Formula  Symmetry  Method  Result
MnCu$_{4}$Au  Cmmm, orthorhombic  r²SCAN  minimum Cu–Cu interatomic distance 2.50 Å; minimum Mn–Au interatomic distance 2.68 Å
Li$_{2}$CoO$_{3}$  C2/m, monoclinic  r2SCAN+U  minimum Co–O interatomic distance 1.83 Å; minimum Li–O interatomic distance 2.00 Å
Na$_{4}$CdGe$_{2}$Se$_{6}$  C2, monoclinic  r²SCAN  minimum Ge–Se interatomic distance 2.35 Å; minimum Cd–Se interatomic distance 2.81 Å; minimum Na–Se interatomic distance 2.93 Å
Ho$_{2}$Sb$_{5}$  P2$_{1}$/m, monoclinic  r2SCAN+rVV10  minimum Sb–Sb interatomic distance 2.83 Å; minimum Ho–Sb interatomic distance 3.08 Å
SrMgPd$_{2}$Si$_{2}$  P$\bar{3}$m1, trigonal  r²SCAN  minimum Pd–Si interatomic distance 2.49 Å; minimum Mg–Pd interatomic distance 2.74 Å; minimum Sr–Si interatomic distance 3.33 Å
Rb$_{2}$Ti$_{2}$Se$_{5}$  C2/c, monoclinic  r2SCAN+rVV10  minimum Ti–Se interatomic distance 2.39 Å; minimum Rb–Se interatomic distance 3.33 Å
C$_{3}$H$_{9}$Cl$_{2}$CuNO$_{2}$  P2$_{1}$/c, monoclinic  r2SCAN+rVV10  minimum Cu–Cl interatomic distance 2.25 Å
TiNbO$_{4}$  Cm, monoclinic  r2SCAN+U  minimum Ti–O interatomic distance 1.87 Å; minimum Nb–O interatomic distance 1.90 Å
SrPt$_{4}$Sn  F$\bar{4}$3m, cubic  r²SCAN  minimum Pt–Pt interatomic distance 2.71 Å; minimum Pt–Sn interatomic distance 3.19 Å; minimum Sr–Pt interatomic distance 3.19 Å
Y$_{4}$Au$_{2}$O  P2$_{1}$/m, monoclinic  r²SCAN  minimum Y–O interatomic distance 2.19 Å; minimum Y–Au interatomic distance 2.93 Å
Ti$_{6}$PtAs$_{2}$  P$\bar{6}$2m, hexagonal  r²SCAN  minimum Ti–Pt interatomic distance 2.52 Å; minimum Ti–As interatomic distance 2.62 Å
LiRhCl$_{4}$  P2/m, monoclinic  r2SCAN+rVV10  minimum Rh–Cl interatomic distance 2.36 Å; minimum Li–Cl interatomic distance 2.47 Å
NaCdInCl$_{4}$  P2$_{1}$/m, monoclinic  r2SCAN+rVV10  minimum Cd–Cl interatomic distance 2.46 Å; minimum Na–Cl interatomic distance 2.77 Å; minimum In–Cl interatomic distance 2.98 Å
MgPd2Si2  Fmmm  r²SCAN  minimum Si–Si interatomic distance 2.26 Å; minimum Pd–Si interatomic distance 2.43 Å; minimum Mg–Si interatomic distance 3.03 Å
InGa4Sn  P6/mmm  r²SCAN  minimum Ga–Ga interatomic distance 2.49 Å; minimum Ga–Sn interatomic distance 3.24 Å; minimum In–Ga interatomic distance 3.26 Å
Ba2Pd6GaB  R-3m  r²SCAN  minimum Pd–B interatomic distance 2.14 Å; minimum Pd–Ga interatomic distance 2.61 Å; minimum Ba–Pd interatomic distance 3.17 Å
Na$_{2}$TlBiCl$_{6}$  R3, rhombohedral  r2SCAN+rVV10  minimum Bi–Cl interatomic distance 2.70 Å; minimum Na–Cl interatomic distance 2.73 Å; minimum Tl–Cl interatomic distance 3.10 Å
V$_{2}$Se$_{3}$  C2/c, monoclinic  r²SCAN  minimum V–Se interatomic distance 2.49 Å
La$_{3}$RhGa  C2/m, monoclinic  r²SCAN  minimum Ga–Ga interatomic distance 2.62 Å; minimum La–Rh interatomic distance 2.71 Å
Mg$_{30}$CoTiO$_{32}$  P4/mmm, tetragonal  r2SCAN+U  minimum Ti–O interatomic distance 1.97 Å; minimum Mg–O interatomic distance 2.02 Å; minimum Co–O interatomic distance 2.20 Å
FrNa$_{2}$F$_{3}$  I4/mmm, tetragonal  r²SCAN  minimum Na–F interatomic distance 2.20 Å; minimum Fr–F interatomic distance 3.06 Å
BaTlInAs$_{2}$  C2/m, monoclinic  r2SCAN+rVV10  minimum In–As interatomic distance 2.69 Å; minimum Tl–As interatomic distance 2.95 Å; minimum Ba–As interatomic distance 3.31 Å
CsNpSe$_{2}$  P6$_{3}$/mmc, hexagonal  r2SCAN+rVV10  minimum Np–Se interatomic distance 2.97 Å; minimum Cs–Se interatomic distance 3.59 Å
K2NiZr2F12·6H2O  P21/c  r2SCAN+U  minimum O–H interatomic distance 0.97 Å; minimum H–F interatomic distance 1.63 Å; minimum Zr–F interatomic distance 1.98 Å; minimum Ni–O interatomic distance 2.06 Å; minimum K–F interatomic distance 2.64 Å